Computed values

r2SCAN+rVV10 run on Ho4O4(BO3)Cl [P21/c] finished: bulk modulus B = 132 GPa
r²SCAN run on CsCu3O2 [P-3m1, #164] finished: bulk modulus B = 21 GPa
PET-OMat-S (machine-learned potential) run on InGa5P3SbAs2 [Pm] finished: bulk modulus B = 60 GPa
GGA-PBEsol run on B4PAsSb2 [I-42m] finished: bulk modulus B = 126 GPa
GGA-PBE run on Ni9Ga [P4/m, #83], spin-restricted finished: bulk modulus B = 195 GPa
PET-OMAD-S (machine-learned potential) run on ordered Ba0.25Ca0.75S [Pm-3m, #221] finished: bulk modulus B = 55 GPa
PET-OMat-S (machine-learned potential) run on TaRuRhAl [P4mm] finished: bulk modulus B = 210 GPa
PBE+D3(BJ) run on ordered Ge0.5Si0.5C [P-6m2, #187], -2% uniaxial strain parallel to [1-100] finished: bulk modulus B = 95 GPa